According to r2SCAN+rVV10, AlAu₆P₃ (No. 14) has a magnetic moment per formula unit of 0.00 μB.
At the r²SCAN level, CaScO₄B (No. 62) shows a total magnetic moment of 0.00 μB per formula unit.
According to r²SCAN, GdO(OH) (P21/m) has a total spin moment of 0.00 μB/formula unit.
According to HLE17, Cr₂FeNaO₈ (No. 12) (remark: other calculations of this phase find no net moment) has a net moment per formula unit of 5.00 μB.
According to r²SCAN, CdHf₃B₄ (No. 156) has a total magnetic moment of 0.00 μB/formula unit.
At the r²SCAN level, Zn₃Na₄S₅ (No. 62) shows a total magnetic moment of 0.00 μB/formula unit.
According to r2SCAN+U, V₂FeO₆ (No. 14) has a magnetic moment of 0.00 μB per formula unit.
At the r2SCAN+U level, MoClF₂ (No. 9) shows a total spin moment of 0.00 μB/formula unit.
According to GGA-PBEsol, Cu₄Ce₄O₄Te₃S (No. 107) (remark: another spin order may be lower) has a net magnetic moment of 3.97 μB per formula unit.
According to HSE, CrSr₂O₂Cl₂ (No. 139) (remark: not the ground state) has a total magnetic moment of 4.00 μB per formula unit.
At the r2SCAN+rVV10 level, OsO₂Br₂ (No. 139) shows a total magnetic moment of 0.00 μB per formula unit.
At the r2SCAN+rVV10 level, BiLaOTe₂ (No. 166) shows a total magnetic moment of 0.00 μB per formula unit.
According to r²SCAN, Ir₄Ni₄Ba₅Rb₃O₂₄ (No. 187) (remark: the magnetic order is undecided) has a total spin moment per formula unit of 0.00 μB.
According to r²SCAN, Ru₂FeCrNb₂ (No. 12) (remark: doubtful; another spin order may be lower) has a total spin moment per formula unit of 1.40 μB.
At the r²SCAN level, K4CuPu3O12 (Im-3m) shows a magnetic moment per formula unit of 3.31 μB.
At the r²SCAN level, Zn₂MgP₂ (No. 73) shows a total magnetic moment of 0.00 μB per formula unit.